Calculated properties

At the HSE06 level, the P–H complex (P_Si–H_i) in 4H-silicon carbide (No. 186) shows a binding energy (positive means attraction) for (P_Si-H_i)^•• from P_Si^• + H_i^• of -0.40 eV and a binding energy (positive means attraction) for (P_Si-H_i)^× from P_Si^• + H_i′ of 0.45 eV. According to HSE06, the Al–C complex (AlZr–CO) in monoclinic zirconia has a binding energy (positive means attraction) for EF at midgap of 3.19 eV, a binding energy (positive means attraction) for EF at the CBM of -0.33 eV and a binding energy (positive means attraction) for neutral pair from neutral constituents of 3.41 eV. According to r2SCAN, the S–Ti complex (SO–TiGa) in monoclinic gallium oxide has a binding energy (positive means attraction) for (S_O-Ti_Ga)^••• from S_O^•• + Ti_Ga^• of -0.83 eV, a binding energy (positive means attraction) for (S_O-Ti_Ga)^• from S_O^× + Ti_Ga^• of -0.31 eV and a binding energy (positive means attraction) for (S_O-Ti_Ga)^× from S_O^× + Ti_Ga^× of -0.16 eV.